DFT results

ScRhCl6 (C2) | r2SCAN+rVV10 shifted to the HSE06 gap | refractive index n (λ → ∞) 2.03 | electronic contribution to the dielectric constant 4.13 | refractive index at 589 nm 2.11 | zero-frequency electronic birefringence Δn(0) 0.072 | birefringence at a wavelength of 589 nm 0.089 | Abbe value 18
rhombohedral ordered Hf0.8Ti0.2N (R-3m) | DFT-r2SCAN | ΔEf -1.9 eV atom⁻¹
trigonal NbSn3S8 (P-3m1) | DFT (LDA) | mean density of states in a window of roughly ±0.4 eV centred on EF 0.305 states/eV per atom
trigonal NiAuBi2 (P-3m1), cell parameters taken from NiAuSn2 | DFT-PBEsol (remark: doubtful: differences from other cells or methods may come from unequal k-meshes, smearings or other settings) | lowest optical phonon frequency at Γ (imaginary shown as negative) 108.7 1/cm